Calculated properties

We ran r²SCAN on the As_Si defect in Co₂CuSi₂ (#127) (1 in 12) and found that its density of states N(E) averaged over approximately EF ± 0.4 eV is 0.323 states/eV per atom.
We ran BLYP on SrAg₂SnS₄ (#23) (-1.6% uniaxial strain along [010]) and found that its volume per atom is 27.5 A^3/atom.
We ran r²SCAN on La₃YSc₄S₁₂ (#6) and found that its theoretical density is 3.950 g/cc, its average distance from each atom to its closest neighbor is 2.607 Å, its unit-cell edge length a is 6.538 Å, its b-axis lattice constant is 9.609 Å, its unit cell dimension c is 7.162 Å and its conventional-cell β is 90.32 degrees.
We ran r²SCAN on Sr₃Zn₂Ge₂ (#12) and found that its average Bader volume per Sr atom is 21.2 Å3, its average Bader volume per Zn atom is 26.2 Å3 and its average Bader volume per Ge atom is 37.5 Å3.
When the (10-11) surface of SrSi₄O₉ (#188) is calculated with r²SCAN (remark: perhaps lowered by a distortion), the surface energy is 1.37 J/m2.
When mercury(I) fluoride (HgF) (#139) (at 1 GPa) is calculated with PET-OMat-S+D3(BJ) (machine-learned potential) (remark: without LO-TO splitting), the highest Γ-point phonon frequency is 322 1/cm.
When C₃H₆KO₇P (#19) is calculated with HSE06, the calculated electronic band gap is 6.71 eV.
We ran r²SCAN on titanium hopping between interstitial positions in 4H-silicon carbide (+2 charge state, unpaired electrons: 2) and found that its migration energy barrier Em parallel to the (0 0 1) plane is 3.00 eV and its three-dimensional diffusion barrier (upper limit) is 3.82 eV.